{"formula": "Ca2RhZn2", "sg": "Immm", "xc": "r²SCAN", "ε_2 at 3 eV excluding the intraband (Drude) term": 7.1, "ε_2 at 5 eV excluding the intraband (Drude) term": 3.4}
{"formula": "monoclinic Y2SbH3", "sg": "C2/m", "xc": "HSE", "computed bandgap [eV]": 0.6}
{"formula": "orthorhombic BaNiZn", "sg": "Pnma", "xc": "r²SCAN", "maximum ρλ over the transport axes [×10⁻¹⁶ Ω m²]": 50.8}
{"formula": "tetragonal Cs2AmO4", "sg": "I4/mmm", "xc": "r²SCAN", "occupation n_2p per O atom": 4.7, "centroid of the occupied O 2p PDOS (E_VBM = 0) [eV]": -2.54}